DFT results

At the r²SCAN level, GdScCu8Ga2 (P-4m2) shows a unit-cell volume of 170.2 Å³ and a number of atoms in the cell of 12.
According to r2SCAN+rVV10, VSe2I2 (C2/m) has a unit-cell volume (Z = 4) of 588.4 Å³.
According to r²SCAN, Al7Os5Sc (I4mm) has a unit cell volume of 369.5 Å³ and a number of atoms in the cell of 26.
According to PET-OMat-S (machine-learned potential), InB4Sb5 (Cm) has a volume of the unit cell (20 atoms) of 422.0 Å³ and a volume per atom of 21.10 Å³.
At the SevenNet-l3i5+D3(BJ) (machine-learned potential) level, ordered CuIn0.5Ga0.5O2 (P-6m2) shows a cell volume V of 199.4 Å³, a number of atoms in the cell of 16 and a volume per atom of 12.46 Å³.
At the r2SCAN+rVV10 level, Ga2RaTe4 (I422) shows a unit cell volume (14 atoms) of 507.8 Å³ and a volume per atom of 36.27 Å³.
According to r2SCAN+U, VNbFeO6 (P42nm) has a volume of the conventional unit cell (Z = 2) of 191.9 Å³.
According to revTPSS, Pb4HgCo (I422) has a cell volume (12 atoms) of 295.1 Å³ and a volume per atom of 24.59 Å³.
According to r2SCAN+D3(BJ), tetragonal LaOBiS2 has a unit cell volume (10 atoms) of 226.9 Å³ and a volume per atom of 22.69 Å³.
According to r²SCAN, Sr4TeSe3 (P4/mmm) has a unit-cell volume of 261.3 Å³ and a number of formula units Z of 1.
At the EAM (force field) level, Ni3Al4 (C2/m) shows a unit cell volume (Z = 2) of 194.6 Å³.
According to r²SCAN, Sn2Ge4SeTe5 (P3m1) has a unit cell volume (Z = 1) of 347.0 Å³.
According to PET-OMat-S (machine-learned potential), AlWTaTi (P4mm) has a unit cell volume of 66.51 Å³, a number of formula units Z of 1 and a volume per atom of 16.63 Å³.
At the vdW-DF-C09 level, ZnCdTe2 (R3m) shows a volume of the conventional unit cell (hexagonal axes) of 380.6 Å³ and a number of formula units Z of 3.
At the GGA-PBEsol level, Au3Pd4 (Immm) shows a cell volume V (14 atoms) of 217.8 Å³.
At the GGA-PBE level, OsReTa (Ama2) shows a unit cell volume (Z = 4) of 190.8 Å³.
At the r2SCAN+D3(BJ) level, Al2Mg2Te4Se (P-3m1) shows a cell volume (9 atoms) of 254.6 Å³.
According to CHGNet 0.3.0 (machine-learned potential), CoTiSi (P-62m) has a unit cell volume (Z = 3) of 117.9 Å³.
According to GGA-PBEsol, beta-V2Zn2O7 has a conventional cell volume (22 atoms) of 264.0 Å³.
According to GGA-PBEsol, PbSiO4 (I-4m2) has a unit cell volume of 146.4 Å³ and a number of formula units Z of 2.
At the GGA-PBEsol level, WV2 (C2/m) shows a volume of the unit cell of 166.1 Å³ and a number of formula units Z of 4.
At the r²SCAN level, LiAu3Sn4 (P63mc) shows a unit cell volume (16 atoms) of 366.7 Å³.
According to GGA-PBEsol, YWN3 (C2/c) has a unit cell volume (40 atoms) of 593.3 Å³.
According to r²SCAN, Mg3HgS4 (R3m) has a cell volume V (hexagonal axes) of 564.0 Å³, a number of formula units Z of 3 and a volume per atom of 23.50 Å³.
According to BEEF-vdW, Sn2La6ON (Fm-3m) has a volume of the conventional unit cell (Z = 4) of 1065 Å³.
According to GGA-PBEsol, Hf2Si4CGe5 (P3m1) has a unit-cell volume (Z = 1) of 228.3 Å³.
At the r²SCAN level, ZnPd11Ni4Se2 (P4/mmm) shows a volume of the conventional unit cell of 265.0 Å³, a number of atoms in the cell of 18 and a volume per atom of 14.72 Å³.
At the WC level, GaCo2Ge (Fm-3m) shows a unit cell volume of 189.5 Å³ and a number of formula units Z of 4.
According to r2SCAN+rVV10, C24H16Cl4Hg2N6 (P-1) has a volume of the conventional unit cell of 601.6 Å³ and a number of formula units Z of 1.
At the r²SCAN level, Hg2Na3 (P42/mnm) shows a conventional cell volume (20 atoms) of 549.8 Å³.
At the LDA level, Mg5STe4 (I-4) shows a unit cell volume of 612.0 Å³ and a number of formula units Z of 2.
According to PBE0, ErAG (Al5Er3O12) has a unit cell volume (160 atoms) of 1698 Å³.